Computed values

IrPtSn₄ in P4/mmm, +0.8% biaxial strain parallel to (001) | SG4 | average volume per atom: 21.8 Å³/atom
V₀.₈₇₅Sn₀.₁₂₅O₂ in Pmma, random alloy | r2SCAN+U (remark: The cell didn't keep the structure that is given, since the atoms of one kind of site moved 0.20 Å together, so its values are those of a distorted form) | average volume per atom: 10.2 Å³/atom